Simulation summary

When P6/mmm SrAg5(0001) on Fm-3m Ag(111) is calculated with r2SCAN+rVV10, the work of separation W_sep is 2.08 J/m², the minimum atom–atom distance between film and substrate is 2.83 Å and the contact potential across the interface is -0.315 eV.